Simulation summary

Compound	Symmetry	Method	Result
K2PdSe10	Pbam	revPBE+D3	unit cell volume 1426 Å³; number of formula units Z 4; volume per atom 27.42 Å³
PdSe6Br2	P-1	r2SCAN+rVV10	unit cell volume 240.3 Å³; number of formula units Z 1